gallium telluride Ga2Te5 in I4/m, No. 87 / AM05 / unit-cell volume (14 atoms): 428.3 Å³
In2Si2O7 in Fd-3m / HSE06 / unit-cell volume: 834.8 Å³ / number of atoms in the cell: 88
Al-Co-Pt-Ni compound Al8CoPtNi2 in C2/m, No. 12 / LDA / unit-cell volume (Z = 2): 319.6 Å³
VCd3Ga3 in R-3m / r2SCAN / unit-cell volume (hexagonal axes): 393.9 Å³ / number of formula units Z: 3
Sr-Zn-Sn compound SrZnSn2 in P2_1/m, No. 11 / r2SCAN / unit-cell volume (8 atoms): 218.7 Å³
cesium strontium platinum iodide CsSr3PtI5 in Pmmm, No. 47 / rev-vdW-DF2 / unit-cell volume (Z = 1): 445.6 Å³
PdF3 in R-3c / PET-OMat-S (machine-learned potential) / unit-cell volume (hexagonal axes, Z = 6): 331.5 Å³
CdGeS3 in R3m, No. 160 / PBE+D3(BJ) / unit-cell volume (hexagonal axes, Z = 3): 296.7 Å³
titanium platinum boride Ti3PtB4 in Pmmm, No. 47 / PBEsol / unit-cell volume: 80.84 Å³ / number of atoms in the cell: 8
Cr-Ni-Pt compound Cr2NiPt5 in I4/mmm, No. 139 / PET-OMat-S (machine-learned potential) / unit-cell volume: 229.9 Å³ / number of atoms in the cell: 16 / volume per atom: 14.37 Å³
RuNiSrSiGe in C222_1, No. 20 / vdW-DF3-opt2 / unit-cell volume (Z = 4): 354.1 Å³
HfSSe in P3m1 / LDA / unit-cell volume (3 atoms): 65.07 Å³